Calculated properties

At the r²SCAN level, La4Pd3Cu (Pmm2) shows a ρλ along the worst axis of 19.3 ×10⁻¹⁶ Ω m².
At the G0W0 from r2SCAN level, CaSnTeO6 (P312) shows a theoretical direct–fundamental quasiparticle gap difference (G₀W₀, electron–hole interaction neglected) of 0.29 eV.
At the r2SCAN+U level, Ba4Mn3O7(BO3) (Amm2) (for T = 300 K) shows a wavenumber below which modes carry 50% of the heat in a polycrystal with 100 nm grains of 203 cm-1 and a wavenumber below which modes carry 90% of the heat in a polycrystal with 100 nm grains of 418 cm-1.
According to LDA, Ba2CaSi6 (R-3) has a N(E) within ~0.4 eV of EF of 0.281 states/eV per atom and an alloy formation enthalpy from the P-3m1 parent compounds BaSi2 and CaSi2 of 18.85 meV atom⁻¹.
At the r²SCAN level, CuSn2As3 (Cc) shows a lowest optical-branch frequency at the BZ center (negative for an imaginary mode) of 47.16 cm-1.
At the r2SCAN+rVV10 level, the (10-12) surface of 1T-VS2 (P-3m1) (ending in S over V) shows a specific surface energy of 0.44 J/m².
At the r2SCAN+rVV10 level, La2NiSb2 (P63/mmc) shows a La-5d N(EF) per eV per La atom of 0.22, a La-4f N(EF) per eV per La atom of 0.019, a Ni-3d N(EF) per eV per Ni atom of 0.14, a Sb-5s N(EF) per eV per Sb atom of 0.001 and a Sb-5p N(EF) per eV per Sb atom of 0.058.
According to r2SCAN+rVV10, C28H14I2N4S12 (P-1) has a saturation magnetic polarisation Js of 0.027 T.
According to r2SCAN+U+rVV10, MnH2Cl4 (C2/m) has a Néel temperature of 6.2 K, a mean-field critical temperature of 16 K, a ΘCW of 12 K, an energy width of the spin-wave spectrum of 3.4 meV, a spin-wave velocity vsw (maximum) of 0.25 km/s and a spin-wave velocity along the slowest direction of 0.13 km/s.
At the r²SCAN level, MnZr3Se6 (R-3) shows a density of states at the Fermi level of 0.35 per eV per atom.
According to r2SCAN+rVV10, C14H8Mn2MoN12 (P-1) has an occupation n_3d per Mn atom of 5.2, a DOS-weighted average of E − E_VBM over occupied Mn 3d states of -2.25 eV, an occupation n_4d per Mo atom of 4.9, a DOS-weighted average of E − E_VBM over occupied Mo 4d states of -4.39 eV, an occupation n_2p per C atom of 2.5 and a DOS-weighted average of E − E_VBM over occupied C 2p states of -5.18 eV.
At the r²SCAN level, Ca4Al2Sn5 (P2/m) shows an interband contribution to ε2 at 3 eV of 11 and an interband contribution to ε2 at 5 eV of 5.9.
According to r²SCAN, AuZnSn2 (R3m) has an Au-5d N(EF) per eV per Au atom of 0.082, a Zn-3d N(EF) per eV per Zn atom of 0.010, a Sn-5s N(EF) per eV per Sn atom of 0.068 and a Sn-5p N(EF) per eV per Sn atom of 0.54.
According to r²SCAN, HfRu3B (Pm-3m) has a surface energy γ of the lowest-energy face in its most stable termination of 2.30 J/m² and an electron work function for the energetically most favorable surface orientation and termination of 2.57 eV.
At the r²SCAN level, Y4SiSeS2 (P2/m) shows a theoretical band gap Eg of 0.00 eV.
At the r²SCAN level, CaGeSi (P2/m) shows an atomic volume of 23.1 Å³/atom.